Simulation summary

According to HSE12s+SOC, Ir<sub>4</sub>In<sub>4</sub>AlB (space group C2/m) (remark: doubtful: the cell and its end members may not have kept one structure) has a mixing energy relative to Ir<sub>2</sub>In<sub>2</sub>B and Ir<sub>2</sub>In<sub>2</sub>Al in the Immm structure of -28.57 meV per atom.